Computed values

Y₄SbS₂ (space group Cmcm)
functional: r2SCAN
remark: metallic, and in good metals electrons carry most of the heat
bulk over shear modulus: 1.96
longitudinal sound speed: 5.14 km/s
transverse sound speed: 2.83 km/s
mean sound speed: 3.16 km/s
Debye temperature: 322 K
minimum lattice thermal conductivity: 0.71 W/(m K)

SmOF (space group Pnma)
functional: r2SCAN
bulk over shear modulus: 2.74
longitudinal sound speed: 5.12 km/s
transverse sound speed: 2.54 km/s
mean sound speed: 2.85 km/s
Debye temperature: 359 K
minimum lattice thermal conductivity: 1.0 W/(m K)